Q: What does r2SCAN+rVV10 give for rhombohedral Bi<sub>2</sub>AgRb<sub>5</sub> (R-3m, No. 166)?
A: The cell volume (hexagonal axes, Z = 3) is 1015 Å³ and the volume per atom is 42.30 Å³.